Simulation summary

Within rev-vdW-DF2, a sheet of BiScTe3 (R3m) (2 layers) (remark: doubtful) is found to have a cleavage energy of 0.42 J/m2.
N-type carriers in SrAl$_{2}$(P$_{2}$O$_{7}$)$_{2}$ (P$\bar{1}$) was studied in r2SCAN + spin-orbit coupling, where its Seebeck coefficient at 300 K (doping 1e+18 per cm³) equals -435 μV/K, its Seebeck coefficient at 300 K (doping 1e+19 per cm³) equals -242 μV/K, its Seebeck coefficient at 300 K (doping 1e+20 per cm³) equals -86 μV/K and its Seebeck coefficient at 300 K (doping 1e+21 per cm³) equals -21 μV/K.
the V-Al-W compound VAl$_{2}$W$_{3}$ (P4/mmm) was studied in hybrid DFT (HSE06), where its bulk modulus equals 222 GPa.
NiMnO$_{2}$(OH) (Cmc2$_{1}$) was studied in r2SCAN+U and HSE06, where its elastic constant (C44) equals 54.8 GPa, its elastic constant (C55) equals 57.8 GPa and its elastic constant (C66) equals 64.3 GPa.
the Ti-Fe-Co compound Ti$_{4}$FeCo$_{3}$ (P4/mmm) was studied in DFT (r2SCAN), where its field gradient Vzz (Ti) equals 0.35 ×10²¹ V/m², its field gradient's asymmetry (Ti) equals 0.86, its quadrupole coupling size (Ti) equals 2.07 MHz, its highest NQR line (Ti) equals 0.408 MHz, its field gradient Vzz (Fe) equals -0.21 ×10²¹ V/m² and its field gradient's asymmetry (Fe) equals 0.00.
Ca2MgPd2 (P4/mbm) was studied in DFT (r2SCAN), where its volume equals 22.8 Å³/atom.
Within hybrid DFT (HSE06), FeBr2 (Ibam) is found to have a sizes of the largest moments within atomic spheres (Fe) of 3.55 μB. When FeBr2 (hexagonal, P-3m1) is measured, the ordered moment is 4.4 μB (for Fe, neutron diffraction).
Within PET-OMAD-S (machine-learned potential), the Sr-Pt-Pd-Ga compound SrPtPdGa$_{2}$ (I$\bar{4}$m2) (remark: doubtful: it relaxed to a cell whose proportions differ from the given one's by over 8%) is found to have a volume of 19.6 Å³/atom.
the barium magnesium phosphide Ba$_{2}$MgP$_{2}$ (Cmc2$_{1}$) was studied in HSE06 + spin-orbit coupling, where its undoped Seebeck coefficient with scattering by density of states (900 K) equals -730 μV/K.
Within r2SCAN+U, the potassium iron molybdenum oxide KFeMo$_{2}$O$_{8}$ (C2/c) is found to have a largest spin moment within a sphere of 4.04 μB.
Within optB86b-vdW, the strontium gallium sulfide SrGa$_{2}$S$_{4}$ (Fddd) is found to have an energy of formation of -1.25 eV/atom.
Within r2SCAN+U, K$_{3}$Co$_{2}$Cl$_{2}$F$_{5}$ (Imm2) is found to have an energy above hull of 8 meV/atom and a density of 3.30 g/cm³.